Calculated properties

HSE06 + spin-orbit coupling predicts that the junction between AlAsP (P content 50%) and AlGaP (Al content 12.5%) (substrate: AlP(001)) has an electron barrier from the first layer into the second of 0.440 eV, a hole barrier from the first layer into the second of -0.158 eV, a calculated first layer's gap of 1.900 eV and a calculated second layer's gap of 2.181 eV.
a dielectric-dependent hybrid + spin-orbit coupling predicts that KNbO3/PbTiO3 on KNbO3(001) (remark: this method failed a lab check: barrier for electrons) has an electron barrier from the first layer into the second of 0.469 eV.
HSE06 + spin-orbit coupling gives the junction between Si0.3125Ge0.59375Sn0.09375 and Ge (substrate: Ge(001)) an electron barrier from the first layer into the second of -0.012 eV, a hole barrier from the first layer into the second of -0.109 eV, a calculated first layer's gap of 0.838 eV and a calculated second layer's gap of 0.716 eV.
a dielectric-dependent hybrid + spin-orbit coupling predicts that the junction between Ba0.5Pb0.5Zr0.5Sn0.5O3 and BaZrO3 (substrate: Ba0.5Pb0.5Zr0.5Sn0.5O3(001)) (remark: this method failed a lab check: barrier for electrons) has an electron barrier from the first layer into the second of 0.157 eV.
a dielectric-dependent hybrid + spin-orbit coupling gives the junction between LaInO3 and SrZrO3 (substrate: LaInO3(001)) (remark: this method failed a lab check: barrier for electrons) an electron barrier from the first layer into the second of 0.493 eV.
HSE06 + spin-orbit coupling gives the junction between AlGaAs (Al content 68.75%) and Al0.875Ga0.125As0.6875Sb0.3125 (substrate: GaAs(110)) an electron barrier from the first layer into the second of -0.308 eV, a hole barrier from the first layer into the second of -0.505 eV, a calculated first layer's gap of 1.950 eV and a calculated second layer's gap of 1.137 eV.
HSE06 + spin-orbit coupling gives Hg0.3125Mg0.6875Se/InP on InP(110) (remark: this method failed a lab check: barrier for electrons) an electron barrier from the first layer into the second of 0.041 eV.
HSE06 + spin-orbit coupling predicts that the junction between Ge and ZnSTe (Te content 37.5%) (substrate: Ge(110)) (remark: this method failed a lab check: barrier for electrons) has an electron barrier from the first layer into the second of 0.147 eV.
HSE06 + spin-orbit coupling predicts that the junction between In0.625Ga0.375As0.6875P0.3125 and InAlAs (In content 31.25%) (substrate: InP(001)) has an electron barrier from the first layer into the second of 0.702 eV, a hole barrier from the first layer into the second of 0.197 eV, a calculated first layer's gap of 0.810 eV and a calculated second layer's gap of 1.71 eV.
HSE06 + spin-orbit coupling predicts that the junction between AlGaAs (Al content 50%) and In0.125Al0.875As0.6875P0.3125 (substrate: GaAs(001)) has an electron barrier from the first layer into the second of -0.311 eV, a hole barrier from the first layer into the second of 0.342 eV, a calculated first layer's gap of 1.956 eV and a calculated second layer's gap of 1.988 eV.
HSE06 + spin-orbit coupling gives the junction between MgS and GeSn (Sn content 3.125%) (substrate: GaAs(110)) (remark: this method failed a lab check: barrier for electrons) an electron barrier from the first layer into the second of -0.577 eV.
HSE06 + spin-orbit coupling predicts that the junction between AlGaP (Al content 50%) and InAlP (In content 18.75%) (substrate: GaP(001)) has an electron barrier from the first layer into the second of -0.239 eV, a hole barrier from the first layer into the second of 0.099 eV, a calculated first layer's gap of 2.213 eV and a calculated second layer's gap of 2.072 eV.